Calculated properties

We ran r2SCAN+rVV10 on cubic gadolinium hafnate [Fd-3m, #227] (face: (1 1 1)) and found that its surface energy of the most stable (111) termination is 1.43 J/m2.